Calculated properties

formula & space group & method & average bond length from P to its 2 closest atoms [angstrom] & average bond length from Bi to its 2 closest atoms [angstrom] \\
\hline
Mg$_2$Bi$_2$AsP & #5 & HSE06 hybrid DFT & 2.550 & 2.701 \\